Simulation summary

Compound & Space group & Method & Unit cell volume [Å³] & Number of formula units Z \\
\hline
orthorhombic MgNb$_2$O$_4$ & Pbcm, no. 57 & DFT-PBEsol & 309.4 & 4 \\